DFT results

| crystal | symmetry | functional | cell volume (6 atoms) [Å³] |
|---|---|---|---|
| AlCaNi3Zn | P2/m | AM05 | 87.49 |